Q: What does r2SCAN+U and HSE06 give for LaNiO2(O2) [P-1]?
A: The electronic permittivity is 4.86, the ionic permittivity is 9.94, the refractive index is 2.20, the birefringence is 0.453, the reflectance below the gap is 0.141 and the electronic polarisability is 10.4 Å³ per formula unit.

Q: What does r²SCAN give for K2NiF4-type dicalcium germanate?
A: The electronic permittivity is 3.68, the ionic permittivity is 17.2, the refractive index is 1.92, the birefringence is 0.019, the reflectance below the gap is 0.099 and the electronic polarisability is 9.16 Å³ per formula unit.

Task: estimate the r²SCAN result for SrZrO3 (strontium zirconium trioxide) [P4/mbm].
Answer: electronic permittivity 4.24, ionic permittivity 114, refractive index 2.06, birefringence 0.014, reflectance below the gap 0.120 and electronic polarisability 8.65 Å³ per formula unit

Q: What does HSE06 give for AgCuS (copper silver sulfide) [Pnma]?
A: The electronic permittivity is 8.20, the refractive index is 2.86, the birefringence is 0.248, the reflectance below the gap is 0.233 and the electronic polarisability is 9.00 Å³ per formula unit.

Task: estimate the HSE06 result for Hf(P2S6)2 [I4_1/a].
Answer: electronic permittivity 5.09, refractive index 2.26, birefringence 0.344, reflectance below the gap 0.149 and electronic polarisability 55.4 Å³ per formula unit

Task: estimate the r²SCAN result for MgTiMoO6 [P4_2nm] (remark: has imaginary modes).
Answer: electronic permittivity 6.59, refractive index 2.57, birefringence 0.074, reflectance below the gap 0.193, electronic polarisability 15.0 Å³ per formula unit and highest polar longitudinal frequency 857 cm-1

Q: What does r2SCAN and r2SCAN+rVV10 give for Zn2GeTe4 [I-42m]?
A: The electronic permittivity is 9.55, the ionic permittivity is 2.16, the refractive index is 3.09, the birefringence is 0.072, the reflectance below the gap is 0.261 and the electronic polarisability is 37.4 Å³ per formula unit.

Task: estimate the r2SCAN+U and HSE06 result for MnSc2VO6 [P1].
Answer: electronic permittivity 4.90, ionic permittivity 15.9, refractive index 2.21, birefringence 0.151, reflectance below the gap 0.143 and electronic polarisability 15.0 Å³ per formula unit

Task: estimate the r2SCAN and r2SCAN+rVV10 result for C2H3CuN4 [P2_1/c].
Answer: electronic permittivity 3.59, ionic permittivity 0.83, refractive index 1.90, birefringence 0.297, reflectance below the gap 0.096 and electronic polarisability 10.0 Å³ per formula unit

Task: estimate the HSE06 result for La2AgCuO2S2 [P-4m2].
Answer: electronic permittivity 5.89, refractive index 2.43, birefringence 0.117, reflectance below the gap 0.173 and electronic polarisability 21.2 Å³ per formula unit

Task: estimate the r2SCAN and r2SCAN+rVV10 result for ZnC4N2H4I2 [P2_1/m].
Answer: electronic permittivity 3.39, ionic permittivity 1.11, refractive index 1.84, birefringence 0.233, reflectance below the gap 0.088 and electronic polarisability 22.6 Å³ per formula unit

Task: estimate the HSE06 result for CaSn2O4 [Imma].
Answer: electronic permittivity 4.46, refractive index 2.11, birefringence 0.084, reflectance below the gap 0.128 and electronic polarisability 13.8 Å³ per formula unit

Task: estimate the HSE06 result for Bi2Se2S [Pnma].
Answer: electronic permittivity 13.5, refractive index 3.68, birefringence 0.527, reflectance below the gap 0.328 and electronic polarisability 26.0 Å³ per formula unit

Task: estimate the r2SCAN+U and PBEsol+U result for Sr3TiVO7 [I4mm].
Answer: electronic permittivity 5.63, ionic permittivity 65.3, refractive index 2.37, birefringence 0.046, reflectance below the gap 0.166 and electronic polarisability 22.2 Å³ per formula unit

Task: estimate the r2SCAN and r2SCAN+rVV10 result for HfZr3S8 [R-3m].
Answer: electronic permittivity 7.64, ionic permittivity 21.4, refractive index 2.76, birefringence 0.887, reflectance below the gap 0.220 and electronic polarisability 46.0 Å³ per formula unit

Q: What does r2SCAN+U and HSE06 give for SrNiF4 [P2_1/c]?
A: The electronic permittivity is 2.26, the ionic permittivity is 5.99, the refractive index is 1.50, the birefringence is 0.029, the reflectance below the gap is 0.040 and the electronic polarisability is 5.76 Å³ per formula unit.